Simulation summary

Task: estimate the PBE+U result for FeGaO₅Sr₂ [No. 69].
Answer: conventional cell volume 1014 Å³ and number of atoms in the cell 72

Task: estimate the DFT-r2SCAN result for As₉Cs₅Cu₁₅O₄₀Rb₁₀Sb [No. 8].
Answer: cell volume V 2926 Å³, number of atoms in the cell 160 and volume per atom 18.29 Å³

Task: estimate the DFT-r2SCAN result for LaInSe2 [R-3m].
Answer: unit cell volume (hexagonal axes, Z = 3) 382.9 Å³ and volume per atom 31.91 Å³

Task: estimate the DFT-r2SCAN result for TiCuSiP [P4/nmm].
Answer: volume of the conventional unit cell (Z = 2) 109.2 Å³